Computed values

| crystal | symmetry | functional | remark | result |
|---|---|---|---|---|
| C15H16INORu | P-1 | r²SCAN+rVV10 | - | distance to the convex hull 162 meV per atom; crystal binding energy relative to isolated atoms 4.93 eV/atom; crystallographic density D_x 2.15 g/cc; heat of formation with spin-orbit effects included -0.106 eV/atom |
| RbPrHP3O10 | P-1 | DFT (r2SCAN) | 4f levels left out | distance to the convex hull 0.0 meV per atom; crystallographic density D_x 3.57 g/cc |
| strontium tin telluride SrSn2Te3 | P-3m1, #164 | r²SCAN+rVV10 | - | distance to the convex hull 48 meV per atom; crystal binding energy relative to isolated atoms 3.55 eV/atom; crystallographic density D_x 5.79 g/cc; heat of formation with spin-orbit effects included -0.807 eV/atom |
| iron titanium fluoride FeTiF6 | C2, #5 | r²SCAN+U | - | distance to the convex hull 9 meV per atom; crystallographic density D_x 3.55 g/cc |
| americium magnesium hydride Am6Mg7H26 | C2/m, #12 | DFT (r2SCAN) | - | distance to the convex hull 19 meV per atom; crystal binding energy relative to isolated atoms 2.62 eV/atom; crystallographic density D_x 6.35 g/cc; heat of formation with spin-orbit effects included -0.384 eV/atom |
| cadmium aluminum tantalum oxide Cd2AlTaO6 | P2_1/c, #14 | DFT (r2SCAN) | - | distance to the convex hull 8 meV per atom; crystal binding energy relative to isolated atoms 5.52 eV/atom; crystallographic density D_x 8.07 g/cc; heat of formation with spin-orbit effects included -2.443 eV/atom |
| AgHfGeO5 | C2/c, #15 | DFT (r2SCAN) | - | distance to the convex hull 91 meV per atom; crystal binding energy relative to isolated atoms 5.48 eV/atom; crystallographic density D_x 6.99 g/cc; heat of formation with spin-orbit effects included -2.068 eV/atom |
| Mn3O4F2 | Cm, #8 | r²SCAN+U | - | distance to the convex hull 42 meV per atom; crystallographic density D_x 4.72 g/cc |
| Fr2AuI7 | I4/mmm | r²SCAN+rVV10 | - | distance to the convex hull 18 meV per atom; crystallographic density D_x 5.51 g/cc; heat of formation with spin-orbit effects included -0.749 eV/atom |
| K3GdI6 | C2 | r²SCAN+rVV10 | - | distance to the convex hull 40 meV per atom; crystal binding energy relative to isolated atoms 3.21 eV/atom; crystallographic density D_x 3.71 g/cc; heat of formation with spin-orbit effects included -1.617 eV/atom |
| rubidium rhodium selenide RbRhSe2 | R-3m, #166 | DFT (r2SCAN) | - | distance to the convex hull 0.0 meV per atom; crystal binding energy relative to isolated atoms 3.65 eV/atom; crystallographic density D_x 5.97 g/cc |
| sodium magnesium hafnium sulfide Na2MgHf2S6 | C2/m, #12 | DFT (r2SCAN) | - | distance to the convex hull 0.0 meV per atom; crystal binding energy relative to isolated atoms 4.87 eV/atom; crystallographic density D_x 4.31 g/cc; heat of formation with spin-orbit effects included -1.747 eV/atom |
| potassium beryllium oxalate (K2Be(C2O4)2) | Pnma, #62 | DFT (r2SCAN) | - | distance to the convex hull 51 meV per atom; crystal binding energy relative to isolated atoms 5.61 eV/atom; crystallographic density D_x 2.22 g/cc |
| ThVO4Cl | C2/m, #12 | DFT (r2SCAN) | - | distance to the convex hull 0.0 meV per atom; crystal binding energy relative to isolated atoms 6.45 eV/atom; crystallographic density D_x 5.19 g/cc; heat of formation with spin-orbit effects included -3.130 eV/atom |
| potassium indium arsenide K3InAs2 | Ibam, #72 | r²SCAN+rVV10 | - | distance to the convex hull 0.0 meV per atom; crystal binding energy relative to isolated atoms 2.53 eV/atom; crystallographic density D_x 3.21 g/cc |
| C32H30Cl2N6Pd | C2 | r²SCAN+rVV10 | - | distance to the convex hull 236 meV per atom; crystal binding energy relative to isolated atoms 4.98 eV/atom; crystallographic density D_x 1.56 g/cc |